According to r²SCAN, Ti2NbNi (P4/mmm) has an energy above the hull (EAH) of 58 meV per atom, an E_coh per atom of 5.27 eV per atom, a N(E_F) of 1.11 per eV per atom, a Sommerfeld parameter γ from the bare DOS at E_F of 10.48 mJ/(mol K²) and a mass per unit volume of 6.70 g/cm³.
According to r²SCAN, TbNiGe3 (Cmmm, no. 65) has an energy above the hull (EAH) of 0.0 meV per atom, a N(E_F) of 0.25 per eV per atom, a Sommerfeld parameter γ from the bare DOS at E_F of 2.90 mJ/(mol K²) and a mass per unit volume of 8.10 g/cm³.
At the r²SCAN level, Tl3ScCr2Se6 (C2/m, no. 12) shows an energy above the hull (EAH) of 23 meV per atom, an E_coh per atom of 3.65 eV per atom, a N(E_F) of 0.04 per eV per atom, a Sommerfeld parameter γ from the bare DOS at E_F of 1.1 mJ/(mol K²), a mass per unit volume of 7.00 g/cm³ and a ΔH_f (incl. SOC) of -0.910 eV per atom.
According to r²SCAN, Sc3Ir4Al (Pmmm) has an energy above the hull (EAH) of 26 meV per atom, an E_coh per atom of 6.60 eV per atom, a N(E_F) of 0.09 per eV per atom, a Sommerfeld parameter γ from the bare DOS at E_F of 1.68 mJ/(mol K²), a mass per unit volume of 12.27 g/cm³ and a ΔH_f (incl. SOC) of -1.061 eV per atom.
At the r2SCAN+rVV10 level, Y6Sb3As2Te (C2/m, no. 12) shows an energy above the hull (EAH) of 25 meV per atom, an E_coh per atom of 5.18 eV per atom, a N(E_F) of 0.18 per eV per atom, a Sommerfeld parameter γ from the bare DOS at E_F of 5.0 mJ/(mol K²), a mass per unit volume of 5.88 g/cm³ and a ΔH_f (incl. SOC) of -1.587 eV per atom.
According to r²SCAN, TlCu2TeSe (I4mm, no. 107) has an energy above the hull (EAH) of 0.0 meV per atom, an E_coh per atom of 3.20 eV per atom, a N(E_F) of 0.27 per eV per atom, a Sommerfeld parameter γ from the bare DOS at E_F of 3.20 mJ/(mol K²), a mass per unit volume of 7.72 g/cm³ and a ΔH_f (incl. SOC) of -0.241 eV per atom.
According to r²SCAN, V3MnIr4 (Cmmm, no. 65) has an energy above the hull (EAH) of 29 meV per atom, an E_coh per atom of 6.26 eV per atom, a N(E_F) of 0.64 per eV per atom, a Sommerfeld parameter γ from the bare DOS at E_F of 12.00 mJ/(mol K²), a mass per unit volume of 14.76 g/cm³ and a ΔH_f (incl. SOC) of -0.542 eV per atom.
According to r²SCAN, Zr3InS (Cmcm, no. 63) has an energy above the hull (EAH) of 8 meV per atom, an E_coh per atom of 5.44 eV per atom, a N(E_F) of 0.58 per eV per atom, a Sommerfeld parameter γ from the bare DOS at E_F of 6.85 mJ/(mol K²) and a mass per unit volume of 6.61 g/cm³.
According to r²SCAN, La3Ni4Ge4 (Immm) has an energy above the hull (EAH) of 0.0 meV per atom, an E_coh per atom of 4.91 eV per atom, a N(E_F) of 0.76 per eV per atom, a Sommerfeld parameter γ from the bare DOS at E_F of 19.7 mJ/(mol K²) and a mass per unit volume of 7.35 g/cm³.
According to r²SCAN, Pr2Pd2Pb (P4/mbm, no. 127) (remark: 4f levels left out) has an energy above the hull (EAH) of 0.0 meV per atom, a N(E_F) of 0.56 per eV per atom, a Sommerfeld parameter γ from the bare DOS at E_F of 6.60 mJ/(mol K²), a mass per unit volume of 9.45 g/cm³ and a ΔH_f (incl. SOC) of -0.846 eV per atom.
At the r²SCAN level, La2IrPd3Si4 (P-4m2, no. 115) shows an energy above the hull (EAH) of 42 meV per atom, an E_coh per atom of 5.55 eV per atom, a N(E_F) of 0.51 per eV per atom, a Sommerfeld parameter γ from the bare DOS at E_F of 12.0 mJ/(mol K²), a mass per unit volume of 8.26 g/cm³ and a ΔH_f (incl. SOC) of -0.956 eV per atom.
According to r²SCAN, SrMgAg2Sn2 (P-3m1, no. 164) has an energy above the hull (EAH) of 44 meV per atom, an E_coh per atom of 2.98 eV per atom, a N(E_F) of 0.42 per eV per atom, a Sommerfeld parameter γ from the bare DOS at E_F of 6.00 mJ/(mol K²), a mass per unit volume of 6.34 g/cm³ and a ΔH_f (incl. SOC) of -0.350 eV per atom.